Ni-doped PdSn4 (Ni on 2/4 Pd sites) / DFT (r2SCAN) / relative formation volume ΔV_f/V_elements -4.66 % / formation enthalpy -0.176 eV/atom / energy relative to the lowest-energy decomposition products 0.0073 eV/atom
SnHf2Y (space group Cmcm, No. 63) / DFT (r2SCAN) / E_hull 0.0 meV per atom / cohesive energy of the solid 5.55 eV/atom / electronic DOS g(E_F) 0.54 per eV per atom / unrenormalised electronic heat capacity coefficient 5.12 mJ/(mol K²) / crystal density 9.30 g/cm³ / SOC-corrected formation energy -0.523 eV/atom